{"formula": "Ba3GeO", "sg": "Pnma", "case": "neutral O vacancy, O-rich", "xc": "r2SCAN+rVV10", "formation energy E_f [eV]": 6.6}
{"formula": "KBaVF6", "sg": "P3m1", "case": "neutral F vacancy (Vac_F) (site 2 of 2), 27-atom cell, μi = μi(pure element)", "xc": "HSE", "remark": "doubtful: it includes the strain energy of another functional's geometry", "formation energy E_f [eV]": 5.6}
{"formula": "Zr3Co", "sg": "Cmcm", "case": "neutral Zr vacancy (V_Zr), at (0, 0.37, 0.06), Wyckoff 8f, μ_Zr at the Zr-rich limit", "xc": "r²SCAN", "formation energy E_f [eV]": 3.0}
{"formula": "La14InAl", "sg": "P4/mmm", "case": "neutral In-on-La antisite (site 3 of 5), 32-atom cell, from the pure elements", "xc": "SevenNet-l3i5 (machine-learned potential)", "formation energy E_f [eV]": -0.7}
{"formula": "CrAl7", "sg": "Fm-3m", "case": "neutral N interstitial (N_i), 32-atom host supercell, Al-rich regime", "xc": "rev-vdW-DF2", "remark": "doubtful: it includes the strain energy of another functional's geometry", "formation energy E_f [eV]": -0.9}
{"formula": "BaSr3O4", "sg": "Cmmm", "case": "neutral O vacancy (V_O), 4h position, fractional coordinates 0.26, 0, 0.5, under oxygen-rich conditions", "xc": "r²SCAN", "formation energy E_f [eV]": 6.7}
{"formula": "TaW3S4Se4", "sg": "Imm2", "case": "neutral Ta self-interstitial (Ta_i), 24-atom cell, μi = μi(pure element)", "xc": "r²SCAN", "remark": "doubtful: it includes the strain energy of another functional's geometry", "formation energy E_f [eV]": 1.2}
{"formula": "Ba8IrO2", "sg": "P-1", "case": "neutral O interstitial, 33-atom cell, from the pure elements", "xc": "r2SCAN+D3(BJ)-ATM", "formation energy E_f [eV]": -5.1}
{"formula": "CuAl7", "sg": "P1", "case": "neutral antisite Cu on the Al sublattice (Cu_Al) (next to 12 Al), 32-atom host supercell, Al-rich regime", "xc": "DFT-LDA", "remark": "doubtful: it includes the strain energy of another functional's geometry", "formation energy E_f [eV]": 0.0}
{"formula": "NiAl12", "sg": "Im-3", "case": "neutral Ni vacancy (V_Ni), 52-atom host supercell, Ni-rich regime", "xc": "BEEF-vdW", "formation energy E_f [eV]": 2.0}
{"formula": "Cd7HgS8", "sg": "P3m1", "case": "neutral antisite Hg on the Cd sublattice (Hg_Cd) (site 7 of 7), 48-atom cell, μi = μi(pure element)", "xc": "PBEsol+D3(BJ)", "remark": "doubtful: it includes the strain energy of another functional's geometry", "formation energy E_f [eV]": 0.5}
{"formula": "GeSi11", "sg": "C222", "case": "neutral Li interstitial (Li_i), 24-atom host supercell, Ge-rich regime", "xc": "PET-OMAD-S (machine-learned potential)", "formation energy E_f [eV]": 0.1}